Q: What does r2SCAN + spin-orbit coupling give for conduction electrons in chalcopyrite-type zinc silicon phosphide?
A: The Seebeck coefficient at 600 K (doping 1e+18 per cm³) is -580 μV/K, the Seebeck coefficient at 600 K (doping 1e+19 per cm³) is -384 μV/K, the Seebeck coefficient at 600 K (doping 1e+20 per cm³) is -203 μV/K and the Seebeck coefficient at 600 K (doping 1e+21 per cm³) is -70 μV/K.

Q: What does MACE-MPA-0 (machine-learned potential) give for W₂AlLiO₈ (#164) (remark: without LO-TO splitting)?
A: The top optical phonon is 969 cm⁻¹.

Task: estimate the N12 result for Ba2CN2Cl2 (C2/m).
Answer: static permittivity 8.1

Task: estimate the r2SCAN+rVV10 result for Cs3Er2Br9 (R-3c) (at 300 K).
Answer: lattice thermal conductivity within one 100 nm grain (a) 0.27 W/(m K), lattice thermal conductivity within one 100 nm grain (b) 0.27 W/(m K) and lattice thermal conductivity within one 100 nm grain (c) 0.34 W/(m K)

Task: estimate the r2SCAN result for a SnSr₂(0 0 1) slab (#62).
Answer: surface ionization energy 2.59 eV

Task: estimate the r2SCAN+rVV10 with HSE06 band edges result for pyrochlore Gd₂Sn₂O₇(110) on top of orthorhombic K₂Se₃(100) (remark: 4f levels left out).
Answer: valence offset (film less substrate) -1.77 eV and conduction offset (film less substrate) 1.31 eV

Q: What does r2SCAN give for YFeGe3 (Cmcm)?
A: The volume is 17.9 Å³ per atom.

Task: estimate the r2SCAN result for a Zn₄Rh₂Mg₃(0 0 1) slab (#12) (7.7 Å film).
Answer: mean distance to the nearest neighbour 2.612 Å, distance between the film's outermost nuclei 6.564 Å and shortest distance between two atoms 2.604 Å

Task: estimate the HSE06+D3(BJ) result for an ultrathin sheet of Mo₃W₂Se₁₀ (#8) (2 layers).
Answer: computed band gap 1.74 eV
Experimentally, bulk Mo0.6W0.4Se2 (alloy, P63/mmc) has a smallest direct gap of 1.55 eV (single crystal, 300 K, A exciton transition energy, exciton binding not added, piezoreflectance).

Q: What does r2SCAN+rVV10 give for Cs2Pt2In (Ibam)?
A: The energy of formation is -0.06 eV per atom.

Task: estimate the HSE06 result for SBN50 (#123).
Answer: electronic permittivity 5.24, refractive index 2.29, birefringence 0.000, reflectance below the gap 0.153 and electronic polarisability 35.1 Å³ per formula unit
In the lab, Ba0.5Sr0.5Nb2O6 (alloy, P4bm) shows a refractive index of 2.3123 (single crystal, at 632.8 nm, in the basal plane) and a size of the birefringence of 0.039 (single crystal, at 632.8 nm, 298 K).

Task: estimate the r2SCAN result for Al₂InGe₂ (#164).
Answer: plasma frequency 4.89 eV, rms Fermi velocity 7.44 ×10⁵ m/s, resistivity times mean free path 17.4 ×10⁻¹⁶ Ω m², lowest plasma frequency 4.84 eV, highest plasma frequency 4.92 eV and resistivity times mean free path along best axis 17.2 ×10⁻¹⁶ Ω m²

Task: estimate the diffusion Monte Carlo on cohesion (with LDA's fixed nodes, against r2SCAN) result for Al₂SrSb₂O₇ (#155).
Answer: correction by diffusion Monte Carlo to the cohesive energy 0.02 eV per atom

Q: What does r2SCAN+rVV10 give for CrTi2S6 (C2/m)?
A: The resistivity times mean free path along worst axis is 75.5 ×10⁻¹⁶ Ω m² and the spin polarisation of current is -2 %.

Task: estimate the r2SCAN result for GaZnRuCo (#119).
Answer: plasma frequency 4.44 eV, rms Fermi velocity 4.95 ×10⁵ m/s, resistivity times mean free path 12.8 ×10⁻¹⁶ Ω m², lowest plasma frequency 4.17 eV, highest plasma frequency 4.56 eV and resistivity times mean free path along best axis 12.2 ×10⁻¹⁶ Ω m²

Q: What does r2SCAN+rVV10 give for CrAuTe₄ (#10)?
A: The mean on site force constant (Au) is 143 N/m, the mean on site force constant (Cr) is 138 N/m and the mean on site force constant (Te) is 103 N/m.

Task: estimate the r2SCAN + spin-orbit coupling result for electrons in AgAlSeS (I212121).
Answer: highest power factor over relaxation time (300 K) 1.9 ×10¹⁰ W/(m K² s), highest power factor over relaxation time (600 K) 5.1 ×10¹⁰ W/(m K² s) and highest power factor over relaxation time (900 K) 9.1 ×10¹⁰ W/(m K² s)

Task: estimate the r2SCAN result for ZrAu4Zn3 (R-3m).
Answer: mean Bader charge (Zr) 1.82 e, mean Bader charge (Au) -0.86 e and mean Bader charge (Zn) 0.53 e

Task: estimate the PET-MAD-S 1.6+D3(BJ) (machine-learned potential) result for Ga₄N₃P (#6).
Answer: lowest optical phonon at the zone centre (negative if imaginary) 110.9 cm⁻¹

Q: What does r2SCAN+rVV10 with HSE06 band edges give for the cubic TiW(110) [bcc (110)]/zircon-type HfSiO₄(101) interface (remark: this method failed a lab check: a barrier's change between two metals on one substrate)?
A: The electron barrier is 2.36 eV and the hole barrier is 4.93 eV.

Q: What does r2SCAN give for CaIr2Ge4 (Pnma)?
A: The states at the Fermi level is 0.28 per eV per atom.

Task: estimate the r2SCAN result for VNbC₂ (#166).
Answer: energy of formation -0.54 eV per atom

Task: estimate the MACE-MPA-0 (machine-learned potential) result for InNiRh₂B (#123).
Answer: energy of formation -0.37 eV per atom

Task: estimate the HSE06 result for CuTlFrF₆ (#74).
Answer: computed least direct gap 3.10 eV and computed band gap with spin-orbit coupling 3.10 eV